Calculated properties

When Sn3RuLa (Pm-3n) is calculated with DFT-r2SCAN, the E above hull is 0.0 meV atom⁻¹, the crystal binding energy relative to isolated atoms is 4.57 eV atom⁻¹, the electronic DOS g(E_F) is 0.54 per eV per atom, the bare Sommerfeld coefficient is 6.35 mJ/(mol K²), the mass per unit volume is 8.36 g cm⁻³ and the spin-orbit-corrected formation energy per atom is -0.564 eV atom⁻¹.

When Ir2GaB2 (I4/mmm) is calculated with DFT-r2SCAN, the E above hull is 11 meV atom⁻¹, the crystal binding energy relative to isolated atoms is 6.21 eV atom⁻¹, the electronic DOS g(E_F) is 0.34 per eV per atom, the bare Sommerfeld coefficient is 4.05 mJ/(mol K²), the mass per unit volume is 13.83 g cm⁻³ and the spin-orbit-corrected formation energy per atom is -0.293 eV atom⁻¹.

When Ag2CuMg3Y3 (P-62m) is calculated with DFT-r2SCAN, the E above hull is 0.0 meV atom⁻¹, the crystal binding energy relative to isolated atoms is 3.27 eV atom⁻¹, the electronic DOS g(E_F) is 0.79 per eV per atom, the bare Sommerfeld coefficient is 16.74 mJ/(mol K²) and the mass per unit volume is 5.01 g cm⁻³.

We ran DFT-r2SCAN on Pt8CoMn2 (C2/m) and found that its E above hull is 78 meV atom⁻¹, its crystal binding energy relative to isolated atoms is 5.49 eV atom⁻¹, its electronic DOS g(E_F) is 0.72 per eV per atom, its bare Sommerfeld coefficient is 18.6 mJ/(mol K²), its mass per unit volume is 17.61 g cm⁻³ and its spin-orbit-corrected formation energy per atom is -0.320 eV atom⁻¹.

We ran DFT-r2SCAN on AgCaO2 (Cmmm) and found that its E above hull is 20 meV atom⁻¹, its crystal binding energy relative to isolated atoms is 4.37 eV atom⁻¹, its electronic DOS g(E_F) is 0.20 per eV per atom, its bare Sommerfeld coefficient is 1.84 mJ/(mol K²) and its mass per unit volume is 5.66 g cm⁻³.

When NiIrCuGa (F-43m) is calculated with DFT-r2SCAN, the E above hull is 26 meV atom⁻¹, the crystal binding energy relative to isolated atoms is 4.85 eV atom⁻¹, the electronic DOS g(E_F) is 0.42 per eV per atom, the bare Sommerfeld coefficient is 3.92 mJ/(mol K²), the mass per unit volume is 12.79 g cm⁻³ and the spin-orbit-corrected formation energy per atom is -0.219 eV atom⁻¹.

When GaPtLi4O6 (C2) is calculated with DFT-r2SCAN, the E above hull is 4 meV atom⁻¹, the crystal binding energy relative to isolated atoms is 4.39 eV atom⁻¹, the electronic DOS g(E_F) is 0.36 per eV per atom, the bare Sommerfeld coefficient is 10.2 mJ/(mol K²), the mass per unit volume is 6.04 g cm⁻³ and the spin-orbit-corrected formation energy per atom is -1.751 eV atom⁻¹.

When VNi7 (Fm-3m) is calculated with DFT-r2SCAN, the E above hull is 65 meV atom⁻¹, the crystal binding energy relative to isolated atoms is 4.70 eV atom⁻¹, the electronic DOS g(E_F) is 0.86 per eV per atom, the bare Sommerfeld coefficient is 16.16 mJ/(mol K²) and the mass per unit volume is 8.94 g cm⁻³.

When Al3InPt4Ca2 (P-4m2) is calculated with DFT-r2SCAN, the E above hull is 51 meV atom⁻¹, the crystal binding energy relative to isolated atoms is 5.01 eV atom⁻¹, the electronic DOS g(E_F) is 0.42 per eV per atom, the bare Sommerfeld coefficient is 10.0 mJ/(mol K²), the mass per unit volume is 8.96 g cm⁻³ and the spin-orbit-corrected formation energy per atom is -0.982 eV atom⁻¹.

When CuPtSr2 (P21/m) is calculated with DFT-r2SCAN, the E above hull is 2 meV atom⁻¹, the crystal binding energy relative to isolated atoms is 3.83 eV atom⁻¹, the electronic DOS g(E_F) is 0.36 per eV per atom, the bare Sommerfeld coefficient is 3.40 mJ/(mol K²), the mass per unit volume is 6.65 g cm⁻³ and the spin-orbit-corrected formation energy per atom is -0.511 eV atom⁻¹.

When Pr5Sn3 (P63/mcm) is calculated with DFT-r2SCAN, the E above hull is 0.0 meV atom⁻¹, the electronic DOS g(E_F) is 0.72 per eV per atom, the bare Sommerfeld coefficient is 13.52 mJ/(mol K²), the mass per unit volume is 6.67 g cm⁻³, the net non-4f magnetic moment is 0.69 μB per formula unit and the spin-orbit-corrected formation energy per atom is -0.804 eV atom⁻¹.

When AuLa8Ge5 (I-4) is calculated with DFT-r2SCAN, the E above hull is 26 meV atom⁻¹, the crystal binding energy relative to isolated atoms is 4.79 eV atom⁻¹, the electronic DOS g(E_F) is 0.67 per eV per atom, the bare Sommerfeld coefficient is 22.0 mJ/(mol K²), the mass per unit volume is 6.73 g cm⁻³ and the spin-orbit-corrected formation energy per atom is -0.923 eV atom⁻¹.

We ran r²SCAN+rVV10 on Ce3Rb2S6 (C2/m) and found that its E above hull is 21 meV atom⁻¹, its crystal binding energy relative to isolated atoms is 5.11 eV atom⁻¹, its electronic DOS g(E_F) is 1.26 per eV per atom, its bare Sommerfeld coefficient is 32.6 mJ/(mol K²) and its mass per unit volume is 3.76 g cm⁻³.

When LaCeCu2Bi2Sb2 (P4mm) is calculated with r²SCAN+rVV10, the E above hull is 0.0 meV atom⁻¹, the crystal binding energy relative to isolated atoms is 4.19 eV atom⁻¹, the electronic DOS g(E_F) is 0.38 per eV per atom, the bare Sommerfeld coefficient is 7.20 mJ/(mol K²) and the mass per unit volume is 8.79 g cm⁻³.

We ran DFT-r2SCAN on CaY2Au3 (P4/mmm) and found that its E above hull is 33 meV atom⁻¹, its crystal binding energy relative to isolated atoms is 4.32 eV atom⁻¹, its electronic DOS g(E_F) is 0.59 per eV per atom, its bare Sommerfeld coefficient is 8.28 mJ/(mol K²), its mass per unit volume is 9.62 g cm⁻³ and its spin-orbit-corrected formation energy per atom is -0.915 eV atom⁻¹.

When rhombohedral NiPrO3 is calculated with r²SCAN+U, the E above hull is 0.0 meV atom⁻¹, the electronic DOS g(E_F) is 0.13 per eV per atom, the bare Sommerfeld coefficient is 1.50 mJ/(mol K²), the mass per unit volume is 7.34 g cm⁻³ and the net non-4f magnetic moment is 1 μB per formula unit.